At the r2SCAN level, MnP-type RhSb shows a crystallographic density Dx of 10.01 g/cm^3, a cohesive energy of 4.52 eV per atom and a density of states at the Fermi energy of 0.372 per eV per atom. Experimentally, it has a density of 10.27 g/cm³ (X-ray).
According to r2SCAN, NbCrGe (space group P-62m) has a crystallographic density Dx of 7.75 g/cm^3, an energy above the convex hull of competing phases of 13 meV/atom, a cohesive energy of 4.90 eV per atom and a density of states at the Fermi energy of 0.76 per eV per atom.
According to r2SCAN, YCo2RhB (space group P4/mmm) has a crystallographic density Dx of 7.97 g/cm^3.
At the r2SCAN+rVV10 level, Ba2RuGe3 (space group P-62m) shows a crystallographic density Dx of 6.30 g/cm^3, an energy above the convex hull of competing phases of 131 meV/atom, a cohesive energy of 4.38 eV per atom and a density of states at the Fermi energy of 0.53 per eV per atom.